DFT results

Compound, Space group, Method, net spin moment [μB/atom]
Ti4CoSe8, C2/m, DFT-HSE06, 0.10